- MgCdPb$_{2}$P$_{4}$ (I$\bar{4}$): DFT-r2SCAN unit-cell volume (16 atoms) 428.2 Å³
- CaMgNb$_{2}$B$_{8}$ (Immm): DFT-r2SCAN unit-cell volume 240.0 Å³, number of atoms in the cell 24
- SrAgCu2Sb2 (P-3m1): DFT-PBEsol unit-cell volume (6 atoms) 128.0 Å³
- MoW$_{3}$S$_{7}$Te (P3m1): r2SCAN+D3(BJ) unit-cell volume 225.1 Å³, number of formula units Z 1